Computed values

Formula & Space group & Functional & Remark & Result \\
\hline
Sc2ZnSi & P4/mmm & GGA-PBEsol & - & unit cell volume (4 atoms) 70.25 Å³ \\
Ni₂In₂Sn & P3m1, No. 156 & r²SCAN & - & unit cell volume 88.65 Å³; number of atoms in the cell 5; volume per atom 17.73 Å³ \\
ordered InP₀.₅Sb₀.₅ & Amm2, No. 38 & MACE-MPA-0 (machine-learned potential) & doubtful & unit cell volume (24 atoms) 625.2 Å³ \\
ScAlN₂ & P4/mmm, No. 123 & r²SCAN & - & unit cell volume 40.21 Å³; number of formula units Z 1; volume per atom 10.05 Å³ \\
dizinc titanate & C2/m, No. 12 & r²SCAN & - & unit cell volume 157.5 Å³; number of formula units Z 2; volume per atom 11.25 Å³ \\
RbPtCrF6 & F-43m & r²SCAN & - & unit cell volume 562.7 Å³; number of atoms in the cell 36 \\
HgCd₂S₂Se & P3m1, No. 156 & Stillinger-Weber (force field) & - & unit cell volume 155.1 Å³; number of formula units Z 1 \\
BST 50/50 & Imm2, No. 44 & MACE-MPA-0+D3(BJ) (machine-learned potential) & - & unit cell volume (20 atoms) 251.5 Å³; volume per atom 12.57 Å³ \\
ZrCuSi & P6̄m2, No. 187 & GGA-PBEsol & - & unit cell volume (3 atoms) 46.45 Å³; volume per atom 15.48 Å³ \\
La₂MgN₂ & I4/mmm, No. 139 & optB86b-vdW & - & unit cell volume (Z = 2) 191.9 Å³ \\
MoTeSe & Pmn2₁, No. 31 & r²SCAN & - & unit cell volume (Z = 2) 129.5 Å³ \\
ordered Cd₀.₂Hg₀.₈Se & I4̄, No. 82 & GGA-PBEsol & - & unit cell volume 573.9 Å³; number of atoms in the cell 20 \\
La2Au4Al3 & Cmce & r²SCAN & - & unit cell volume (36 atoms) 750.2 Å³; volume per atom 20.84 Å³ \\
K₈Sr₄Hg₄BiSb₃As₄ & Pm, No. 6 & r2SCAN+rVV10 & - & unit cell volume (Z = 1) 738.7 Å³; volume per atom 30.78 Å³ \\
Hf₂TiN₃ & Immm, No. 71 & PET-OMAD-S (machine-learned potential) & - & unit cell volume (Z = 2) 128.8 Å³ \\
AgCdInSe₃ & Cm, No. 8 & r2SCAN+rVV10 & - & unit cell volume 334.8 Å³; number of formula units Z 2 \\
rubidium tetrafluoroaluminate & P4/mbm, No. 127 & r2SCAN+rVV10 & - & unit cell volume 160.9 Å³; number of formula units Z 2 \\
Ta₂MoRe & Fm3̄m, No. 225 & r²SCAN & - & unit cell volume (16 atoms) 262.8 Å³ \\
Cu₂SSe & P3m1, No. 156 & PW91 & - & unit cell volume 225.1 Å³; number of formula units Z 3 \\
La2ZnSi & Amm2 & r²SCAN & - & unit cell volume (8 atoms) 213.6 Å³ \\
La₂Ti₂SiO₉ & C2/m, No. 12 & MACE-MPA-0 (machine-learned potential) & - & unit cell volume 718.7 Å³; number of formula units Z 4 \\
double perovskite Ba₂ScNbO₆ & Fm3̄m, No. 225 & GGA-PBE & - & unit cell volume (40 atoms) 573.5 Å³ \\
TaNbInC & P6̄m2, No. 187 & PET-MAD-S 1.6 (machine-learned potential) & - & unit cell volume (8 atoms) 125.7 Å³; volume per atom 15.72 Å³ \\
rhodium monotelluride & P6₃mc, No. 186 & r²SCAN & - & unit cell volume (Z = 2) 96.26 Å³; volume per atom 24.07 Å³ \\
Mg₆SiSnGe & Imm2, No. 44 & PBEsol+D3 & - & unit cell volume (Z = 2) 403.6 Å³; volume per atom 22.42 Å³ \\
Ca₂PdIn & P4/mmm, No. 123 & OFR2 & - & unit cell volume (Z = 1) 96.52 Å³ \\
dimercury difluoride & I4/mmm, No. 139 & rev-vdW-DF2 & - & unit cell volume 151.1 Å³; number of atoms in the cell 8 \\
Ba₂HgGe & Fm3̄m, No. 225 & r²SCAN & - & unit cell volume (Z = 4) 549.4 Å³ \\
Mg3PtPd2Ga3 & P-62m & r²SCAN & - & unit cell volume 151.2 Å³; number of atoms in the cell 9 \\
Zr₃TaW₈ & P3m1, No. 156 & EAM (force field) & - & unit cell volume (Z = 1) 219.9 Å³ \\
indium mononitride & - & GGA-PBE & - & unit cell volume 64.26 Å³; number of atoms in the cell 4 \\
Rb₂NaAuO₂ & I4/mmm, No. 139 & r²SCAN & - & unit cell volume 281.8 Å³; number of formula units Z 2; volume per atom 23.48 Å³ \\